According to r2SCAN meta-GGA, Ca4Pd3Au (Pmm2) has a plasma frequency of 3.74 eV, a Fermi velocity vF (rms) of 6.08 ×10⁵ m/s, a figure of merit ρ0λ of 22.8 ×10⁻¹⁶ Ω m², a ħω_p,min of 3.35 eV, a maximum Drude plasma frequency of 4.39 eV and a resistivity × MFP along the best axis of 18.7 ×10⁻¹⁶ Ω m².
According to r²SCAN with spin–orbit coupling, ScFe2NiC (P4/mmm) has an orbital contribution to the Sc magnetic moment with spins oriented along the c axis of -0.003 Bohr magnetons, an orbital moment of Sc for a-axis magnetisation of -0.003 Bohr magnetons and an orbital moment of Fe for a-axis magnetisation of 0.041 Bohr magnetons.
According to HSE06 hybrid DFT, a tantalum-on-zirconium substitution next to a gallium-on-zirconium substitution in baddeleyite (zirconium dioxide) (remark: some electrons of Ga_Zr–Ta_Zr(-3) may be the host's own) has a spin magnetic moment in the -3 charge state of 1 Bohr magnetons.
At the r2SCAN meta-GGA level, Ag2SiSe3 (P21/c) (-1.2% uniaxial strain along [010]) shows a minimum optical phonon frequency ω_min at the Γ point (imaginary modes negative) of 25.46 cm^-1.
According to HSE06 hybrid DFT, TlReOCl4 (C2/m) has a calculated monolayer bandgap Eg of 1.10 eV.
At the DFT (PBEsol) level, Zr3NbPd8 (C2/m) shows a density of states within about 0.4 eV of the Fermi energy of 0.532 states/eV per atom.
At the r2SCAN meta-GGA level, the (010) surface of Sr2InIrO6 (P21/c) (ending in O over O and SrO, from the bulk band edges) shows a surface electron affinity χ of 4.85 eV.
According to r2SCAN meta-GGA, LaY2AlN (P4/mmm) (remark: metallic, and in good metals electrons carry most of the heat) has a ratio of bulk modulus to shear modulus of 1.43, a compressional wave velocity of 5.64 km/s, a transverse speed of sound of 3.40 km/s, a vm of 3.76 km/s, a θ_Debye of 391 K and a minimum lattice thermal conductivity of 0.85 W/mK.
At the r2SCAN meta-GGA level, LaScMgSn2 (I-4m2) shows an average imaginary part of the interband relative permittivity (800–2500 nm) of 27.
According to HSE06 hybrid DFT, LiMnF4 (P21/c) has a calculated minimum direct band gap of 3.84 eV.
At the r2SCAN meta-GGA level, tetragonal barium peroxide shows an average on-site IFC (Ba) of 101 N/m and an average on-site IFC (O) of 165 N/m.
According to r2SCAN meta-GGA, the LaMgRh (001) surface (Pnma) (top layer LaMgRh, then Mg) has a surface formation energy of 0.98 J/m².
According to r2SCAN meta-GGA, Sr5Al6 (P-6m2) has an average imaginary part of the interband relative permittivity (800–2500 nm) of 30.
According to r2SCAN meta-GGA, Sr2NiPt3Ge4 (P-4m2) has a crystal density of 9.59 g/cm³.
According to HSE06 hybrid DFT, KCaBeBr5 (C2/c) has a calculated E_gap of 5.89 eV.
At the HSE06 hybrid DFT level, Hf2ZrTiN2 (Amm2) shows a density of states within about 0.4 eV of the Fermi energy of 0.342 states/eV per atom.